First-principles data

Compound & Symmetry & Theory & Remark & Result \\
\hline
BiInSe$_{2}$ & C2/m & r2SCAN with spin–orbit coupling & The undoped crystal's own electrons and holes change the coefficient by 10 μV/K or more up to 10²⁰ per cm³ at 300 K, up to 10²⁰ at 600 K and up to 10²⁰ at 900 K, and the second set's often at heavier doping and lower temperature too. Those values hang on the overlap, and on giving electrons and holes the same relaxation time. r2SCAN can close a real gap. HSE06 gives these bands no gap & intrinsic S at T = 300 K along the principal axis with the smallest σ -9 μV/K; intrinsic S at T = 600 K along the principal axis with the smallest σ -26 μV/K; intrinsic S at T = 900 K along the principal axis with the smallest σ -47 μV/K \\
B$_{36}$CMg$_{3}$Si$_{9}$ & R3m & r2SCAN with spin–orbit coupling & The undoped crystal's own electrons and holes change the coefficient by 10 μV/K or more up to 10¹⁸ per cm³ at 900 K, and the second set's often at heavier doping and lower temperature too. Those values hang on the gap, and on giving electrons and holes the same relaxation time. r2SCAN usually makes a gap too narrow. HSE06 gives these bands a gap of 1.64 eV & S$_{undoped}$(600 K) -473 μV/K; S$_{undoped}$(900 K) -353 μV/K \\
Ir$_{5}$Sb$_{5}$Ta$_{4}$ & I$\bar{4}$ & r2SCAN with spin–orbit coupling & The undoped crystal's own electrons and holes change the coefficient by 10 μV/K or more up to 10¹⁸ per cm³ at 900 K, and the second set's often at heavier doping and lower temperature too. Those values hang on the gap, and on giving electrons and holes the same relaxation time. HSE06 gives these bands a gap of 1.53 eV & S$_{undoped}$(600 K) -351 μV/K; S$_{undoped}$(900 K) -274 μV/K \\
GeI$_{2}$La$_{2}$ & R$\bar{3}$m & HSE06 with spin–orbit coupling & - & S$_{undoped}$(300 K) -597 μV/K; S$_{undoped}$(600 K) -336 μV/K; S$_{undoped}$(900 K) -236 μV/K \\
W2SeS3 & P-6m2 & HSE06 with spin–orbit coupling & - & Seebeck coefficient S$_{a}$ of the undoped material at 600 K -278 μV/K; Seebeck coefficient S$_{a}$ of the undoped material at 900 K -220 μV/K \\
AgRhSe$_{2}$ & R$\bar{3}$m & HSE06 with spin–orbit coupling & - & S$_{undoped}$(600 K) -498 μV/K; S$_{undoped}$(900 K) -379 μV/K \\
CuVO4 & Imma & r2SCAN with spin–orbit coupling & The undoped crystal's own electrons and holes change the coefficient by 10 μV/K or more up to 10¹⁹ per cm³ at 600 K and up to 10²⁰ at 900 K, and the second set's often at heavier doping and lower temperature too. Those values hang on the gap, and on giving electrons and holes the same relaxation time. r2SCAN usually makes a gap too narrow. HSE06 gives these bands a gap of 1.88 eV & Seebeck coefficient S$_{a}$ of the undoped material at 300 K 443 μV/K; Seebeck coefficient S$_{a}$ of the undoped material at 600 K 196 μV/K; Seebeck coefficient S$_{a}$ of the undoped material at 900 K 127 μV/K; Seebeck coefficient along b at zero doping and T = 300 K 61 μV/K; Seebeck coefficient along b at zero doping and T = 600 K 62 μV/K; Seebeck coefficient along b at zero doping and T = 900 K 51 μV/K \\
CuGaO2 & Pna21 & r2SCAN with spin–orbit coupling & The undoped crystal's own electrons and holes change the coefficient by 10 μV/K or more up to 10²⁰ per cm³ at 600 K and up to 10²¹ at 900 K, and the second set's often at heavier doping and lower temperature too. Those values, of which some even have their sign reversed, hang on the gap, and on giving electrons and holes the same relaxation time. r2SCAN usually makes a gap too narrow. HSE06 gives these bands a gap of 1.53 eV; The holes are so heavy that they may hop rather than move in bands, which the calculation assumes & intrinsic S$_{cc}$(300 K) -791 μV/K; intrinsic S$_{cc}$(600 K) -410 μV/K; intrinsic S$_{cc}$(900 K) -290 μV/K \\
Ca$_{2}$GaGeP & P2$_{1}$/m & r2SCAN with spin–orbit coupling & The undoped crystal's own electrons and holes change the coefficient by 10 μV/K or more up to 10¹⁹ per cm³ at 300 K, up to 10¹⁹ at 600 K and up to 10²⁰ at 900 K, and the second set's often at heavier doping and lower temperature too. Those values hang on the gap, and on giving electrons and holes the same relaxation time. r2SCAN usually makes a gap too narrow. HSE06 gives these bands a gap of 0.34 eV & undoped Seebeck coefficient along the best-conducting direction at 300 K 102 μV/K; undoped Seebeck coefficient along the best-conducting direction at 600 K 73 μV/K; undoped Seebeck coefficient along the best-conducting direction at 900 K 63 μV/K; thermopower S at 300 K (undoped, direction of second-highest electrical conductivity) -186 μV/K; thermopower S at 600 K (undoped, direction of second-highest electrical conductivity) -141 μV/K; thermopower S at 900 K (undoped, direction of second-highest electrical conductivity) -114 μV/K \\
NbP (niobium phosphide) & I4$_{1}$md & r2SCAN with spin–orbit coupling & The undoped crystal's own electrons and holes change the coefficient by 10 μV/K or more up to 10²⁰ per cm³ at 300 K, up to 10²⁰ at 600 K and up to 10²¹ at 900 K, and the second set's often at heavier doping and lower temperature too. Those values, of which some even have their sign reversed, hang on the overlap, and on giving electrons and holes the same relaxation time. r2SCAN can close a real gap. HSE06 gives these bands no gap & S$_{undoped}$(300 K) -26 μV/K; S$_{undoped}$(600 K) -14 μV/K; S$_{undoped}$(900 K) -13 μV/K \\
Dy2O2Te & I4/mmm & r2SCAN with spin–orbit coupling & - & Seebeck coefficient S$_{a}$ of the undoped material at 900 K 479 μV/K; intrinsic S$_{cc}$(900 K) 892 μV/K \\
Ba$_{2}$Sn & Pnma & HSE06 with spin–orbit coupling & - & S$_{undoped}$(300 K) -70 μV/K; S$_{undoped}$(600 K) -73 μV/K; S$_{undoped}$(900 K) -108 μV/K \\
AlC$_{3}$Y$_{3}$ & Pmma & HSE06 with spin–orbit coupling & - & S$_{undoped}$(300 K) 0 μV/K; S$_{undoped}$(600 K) -1 μV/K; S$_{undoped}$(900 K) -3 μV/K \\
AuHfIn & F$\bar{4}$3m & r2SCAN with spin–orbit coupling & The undoped crystal's own electrons and holes change the coefficient by 10 μV/K or more up to 10¹⁹ per cm³ at 600 K and up to 10²⁰ at 900 K, and the second set's often at heavier doping and lower temperature too. Those values, of which some even have their sign reversed, hang on the gap, and on giving electrons and holes the same relaxation time. HSE06 gives these bands a gap of 0.51 eV & S$_{undoped}$(300 K) -362 μV/K; S$_{undoped}$(600 K) -207 μV/K; S$_{undoped}$(900 K) -157 μV/K \\
AlSiP & P3m1 & HSE06 with spin–orbit coupling & - & Seebeck coefficient S$_{a}$ of the undoped material at 900 K -98 μV/K; intrinsic S$_{cc}$(900 K) -756 μV/K \\
P$_{4}$Sn & P2$_{1}$/c & r2SCAN with spin–orbit coupling & The undoped crystal's own electrons and holes change the coefficient by 10 μV/K or more up to 10²⁰ per cm³ at 300 K, up to 10²⁰ at 600 K and up to 10²¹ at 900 K, and the second set's often at heavier doping and lower temperature too. Those values, of which some even have their sign reversed, hang on the overlap, and on giving electrons and holes the same relaxation time. r2SCAN can close a real gap. HSE06 gives these bands no gap & undoped Seebeck coefficient along the best-conducting direction at 300 K -23 μV/K; undoped Seebeck coefficient along the best-conducting direction at 600 K -7 μV/K; undoped Seebeck coefficient along the best-conducting direction at 900 K 10 μV/K; thermopower S at 300 K (undoped, direction of second-highest electrical conductivity) -26 μV/K; thermopower S at 600 K (undoped, direction of second-highest electrical conductivity) -22 μV/K; thermopower S at 900 K (undoped, direction of second-highest electrical conductivity) -12 μV/K \\